DFT results

When B11 TiAg (P4/nmm) is calculated with EAM (force field), the cell volume is 70.80 Å³ and the number of formula units Z is 2.
When Co₃Ti (P6₃/mmc, no. 194) is calculated with PET-OMat-S (machine-learned potential), the cell volume V (Z = 4) is 183.5 Å³ and the volume per atom is 11.47 Å³.
We ran r2SCAN meta-GGA on MoTa₂Ti (P4/mmm, no. 123) and found that its conventional cell volume is 68.70 Å³ and its number of atoms in the cell is 4.
We ran SOGGA on Cu₃Nb₄ (I4/mmm, no. 139) and found that its volume of the unit cell is 208.3 Å³, its number of formula units Z is 2 and its volume per atom is 14.88 Å³.